r2SCAN gives LaO(NO3) (Pmmn) a lanthanum electric field gradient (V_zz) of 12.8 ×10²¹ V/m², a η_Q(La) of 0.73, a magnitude of the La quadrupole coupling constant of 63.6 MHz, a highest zero-field quadrupole resonance frequency of the La nuclei of 12.9 MHz, a nitrogen electric field gradient (V_zz) of -0.61 ×10²¹ V/m² and a η_Q(N) of 0.59.